| compound | space group | case | functional | frequency at 50% cumulative lattice thermal conductivity [cm-1] | frequency at 90% cumulative lattice thermal conductivity [cm-1] |
|---|---|---|---|---|---|
| Y3O3S | R-3, #148 | temp. 300 K | r2SCAN | 72 | 156 |
| Ni2In3 | P-3m1 | at 600 K | r2SCAN | 57 | 138 |